When monoclinic GaAs3Sb4Se4Te8 (Pm) is calculated with PET-OMAD-S+D3(BJ) (machine-learned potential), the volume of the conventional unit cell (Z = 1) is 514.9 Å³.